First-principles data

compound	space group	system	functional	result
ordered Cd₀.₅Mg₀.₅S	P3m1	-	PET-OMAD-S (machine-learned potential)	lowest ω_opt(Γ) (< 0 if imaginary) 58.16 cm⁻¹; orientation-averaged linear thermal expansion coefficient αL(300 K) 5.129 ×10⁻⁶ K⁻¹; linear thermal expansion coefficient perpendicular to the c axis at room temperature 6.822 ×10⁻⁶ K⁻¹; linear thermal expansivity along c at room temperature 1.743 ×10⁻⁶ K⁻¹; Grüneisen parameter at room temperature 0.554; Cp(300 K) 45.38 J/(mol K)
Hf3ZrH4	Cmmm	element: H	a learned potential, harmonic, at constant volume, on a structure that the potential relaxed and DFT didn't	harmonic heat capacity at 298 K by a learned potential 104.0 J/(mol K)